Simulation summary

Formula & Space group & Method & Result \\
\hline
H$_{5}$NBr$_{2}$ & Imm2 & HSE06+D3 & theoretical smallest valence-to-conduction band gap at the same k-point 5.706 eV \\
Sr$_{3}$(BO$_{3}$)$_{2}$ & C2/m & r2SCAN meta-GGA & energy above the convex hull 49 meV atom⁻¹; cohesive energy per atom 6.21 eV/atom; ρ 4.31 g/cm^3 \\